Task: estimate the PBEsol, from the optical spectrum result for Na$_3$Cu$_4$S$_4$ [P2/m, No. 10] (wavelength: 633, thickness: 10).
Answer: plasma energy of the free electrons 2.20 eV

Task: estimate the r²SCAN result for BaNiSn$_2$Sb [I4mm, No. 107].
Answer: resistivity at 300 K 19.4 μΩ cm

Q: What does PBEsol, Reuss's bound at 300 K give for CeCoSi2 [Cmcm]?
A: The Reuss bulk modulus at 300 K by PBEsol is 129 GPa.

Q: What does r²SCAN, of the electrons alone, at long wavelengths give for CsTlCO3 [P3m1]?
A: The refractive index is 1.771 and the birefringence is 0.224.

Q: What does PBE+D3(BJ) give for a 2D form of HfZrNbTe$_6$ [Cm, No. 8] (2-layer stack)?
A: The cleavage energy is 0.63 J/m².

Q: What does PBE+D3(BJ) give for a 2D form of TiSeTe [P3m1, No. 156] (2-layer stack)?
A: The cleavage energy is 0.60 J/m².

Task: estimate the r²SCAN+rVV10 result for LaLuSe$_3$ [Cmcm, No. 63].
Answer: energy of formation -2.25 eV per atom

Q: What does GGA-PBEsol give for a (11$\bar{2}$0)-oriented slab of BaSi$_2$ (thickness ~10 Å, Ca replacing the outermost Ba atoms)?
A: The mean distance to the nearest neighbour is 2.719 Å, the height between the outermost atoms is 8.360 Å and the distance from a replaced site to the nearest atom of the rest of the film is 3.401 Å.

Task: estimate the GGA-PBE result for CaYPt [Pnma, No. 62].
Answer: volume 26.4 Å³ per atom

Task: estimate the GGA-PBEsol result for LiPd2 [Fd-3m].
Answer: energy of formation -0.18 eV per atom

Q: What does GGA-PBE give for rock-salt ScN (at p = 6 GPa)?
A: The computed band gap is 0.00 eV.
As measured, ScN (Fm-3m) at ambient pressure has a band gap of 0.9 eV.

Q: What does HSE06, of the electrons alone, at long wavelengths give for orthorhombic CaTiO$_3$ [Pnma, No. 62]?
A: The refractive index is 2.235 and the birefringence is 0.007.
Experiment gives it a refractive index of 2.34 (perovskite, at 589 nm) and a size of the birefringence of 0.017 (perovskite, at 589 nm).